DFT results

* TiSnTe₄ [P3m1]: HSE12+SOC computed band gap 0.0 eV